Simulation summary

GaN covered by a-Sc0.6La0.4O1.5 by r2SCAN with hybrid band edges (remark: a learned potential made the glass; this method failed a lab check: barrier for electrons) → electron barrier height 1.727 eV
orthorhombic zinc silicon arsenide [Pmc21] by DFT-r2SCAN → density ρ 4.70 g/cc, E_coh 3.21 eV atom⁻¹; vs lab value: ZnSiAs2 (I-42d): density = 4.72 g/cm³ (X-ray)
hexagonal BaAl12O19 (barium aluminum oxide) [P63mc] by DFT-HSE06 → computed Eg 6.7 eV
tetragonal AgCuAl2Se4 (silver copper aluminum selenide) [I-42m], Se-site F, in the growth regime where the defect forms most readily by r2SCAN with HSE06 band edges → midgap formation energy 2.04 eV
monoclinic intermetallic AuCu5Sn6 [C2/m] by PET-MAD-S 1.6 (machine-learned potential) → E_f 0.0 eV atom⁻¹
Al0.125Ga0.875N–Al0.875Ga0.125N heterointerface grown on AlN(0001) by HSE06+SOC (remark: this method failed a lab check: barrier for holes) → valence-band offset (first layer minus the second layer) 0.727 eV
tetragonal AgBaSeF [P4/nmm], interstitial F by r2SCAN with HSE06 band edges → (0/-1) defect level above the top of the valence band 1.19 eV, (0/-1) defect level below the bottom of the conduction band 1.08 eV
TaNb2VSe8 [R3m] by r2SCAN+rVV10 → worst-axis resistivity scaling figure of merit ρ0 × λ 912 ×10⁻¹⁶ Ω m², spin polarization P of the electric current 13 %
trigonal CsLiPbCl6 (cesium lithium lead chloride) [P312] by r2SCAN+SOC → SOC-induced valence-band spin splitting 13 meV, valence-band spin-splitting coefficient α 0.06 eV Å, conduction-electron spin splitting 0.00 meV
monoclinic Ba6Y2Fe4O15 (barium yttrium iron oxide) [P2/c] by r2SCAN+U → formation energy relative to the convex hull 0.0 meV/atom, density ρ 5.47 g/cc
tetragonal intermetallic LaSc3Ag2 [P4/mmm] by DFT-r2SCAN → number of 4d electrons per silver atom in filled states 9.7, barycentre of the filled part of the Ag 4d band referenced to the Fermi energy -5.29 eV
CoIr3 [I4/mmm] by DFT-r2SCAN → imaginary part of the dielectric constant due to interband transitions at 3 eV 21, imaginary part of the dielectric constant due to interband transitions at 5 eV 8.0
orthorhombic MgCoRhS4 (magnesium cobalt rhodium sulfide) [Imma] by DFT-r2SCAN → E_f -0.8 eV atom⁻¹
MgRhAl [Imm2] by DFT-PBEsol → bulk modulus K 99 GPa
Tl2NpI2Cl4 [C2/m] by DFT-HSE06 → computed Eg 2.4 eV
triclinic GaSe2 (gallium selenide) [P-1] by r2SCAN+rVV10 → avg. on-site spring constant k of Ga 155 N/m, avg. on-site spring constant k of Se 126 N/m
monoclinic YMoN3 (yttrium molybdenum nitride) [C2/c] by DFT-HSE06 → computed smallest direct gap 3.20 eV, computed band gap including spin-orbit coupling 2.98 eV
monoclinic intermetallic YPd3Au9 [C2/m] by DFT-r2SCAN → computed Eg 0.0 eV
orthorhombic Ba2Sc2O5 (barium scandium oxide) [Ima2] by DFT-r2SCAN → NN Sc–O separation 1.97 Å, NN Ba–O separation 2.68 Å
orthorhombic intermetallic YNiGaAl3 [Cmcm] by DFT-r2SCAN → imaginary part of the dielectric constant due to interband transitions at 0.5 eV 68, imaginary part of the dielectric constant due to interband transitions at 0.75 eV 41, imaginary part of the dielectric constant due to interband transitions at 1 eV 33, imaginary part of the dielectric constant due to interband transitions at 1.25 eV 31, imaginary part of the dielectric constant due to interband transitions at 1.5 eV 29, imaginary part of the dielectric constant due to interband transitions at 2 eV 23
Li2MgBr4 [Cmmm], electrons by r2SCAN+SOC → (S²σ/τ)_max at T = 900 K subject to abs(S) ≥ 100 μV/K 12 ×10¹⁰ W/(m K² s)
hexagonal intermetallic YRh2 [P63/mmc] by DFT-r2SCAN → reflectivity at 450 nm 58 %, reflectivity at 550 nm 62 %, reflectivity at 633 nm 62 %, reflectivity at 650 nm 62 %
TaSbF10 [P-1] by r2SCAN+rVV10 → bulk modulus K 17 GPa
orthorhombic Ti3Pd2Si3 (titanium palladium silicide) [Cmcm] by DFT-r2SCAN → N_3d(EF) of Ti in states/(eV·Ti atom) 1.23, N_4d(EF) of Pd in states/(eV·Pd atom) 0.21, N_3p(EF) of Si in states/(eV·Si atom) 0.17
Nb2Ni3RhZn2 [Pn-3m] by DFT-r2SCAN → density ρ 9.18 g/cc, E_hull (compound itself excluded from the hull) 75 meV/atom, E_coh 4.67 eV atom⁻¹, DOS at the Fermi level 0.84 per eV per atom
rhombohedral VMg2SbO6 [R3] by DFT-HSE06 → computed smallest direct gap 3.25 eV, computed band gap including spin-orbit coupling 3.21 eV
orthorhombic titanium monotelluride [Pnma] by DFT-r2SCAN → D(EF) with spin-orbit interaction 0.54 per eV per atom
trigonal NaCuZnF6 (sodium copper zinc fluoride) [P-31c] by r2SCAN shifted to the HSE06 gap → long-wavelength refractive index 1.56, electronic dielectric constant 2.42, index of refraction at 589 nm 1.59, double refraction at long wavelengths 0.063, double refraction for 589 nm light 0.076, reciprocal dispersive power 21
triclinic AuAgN4Te2 [P-1] by r2SCAN+D3(BJ) → computed Eg 0.5 eV
CaSe [F-43m] by DFT-r2SCAN → density ρ 2.80 g/cc, E_hull (compound itself excluded from the hull) 307 meV/atom, E_coh 4.32 eV atom⁻¹; vs lab value: CaSe (Fm-3m): density = 3.8 g/cm³, cohesive energy = 185 kcal/mol, or 4.01 eV per atom (six-coordinate structure)
tetragonal intermetallic FePt2Ni [P4/mmm], Ni-site Cd, doped with 25% cadmium by PBEsol+DMFT → long-time d-shell moment in the paramagnet (maximum over sites) 2.844 μB, largest instantaneous d-shell moment m_inst 2.994 μB
La5GaSn2 [I4/mcm] by DFT-r2SCAN → total spin magnetic moment with spin-orbit coupling 2.73 μB per formula unit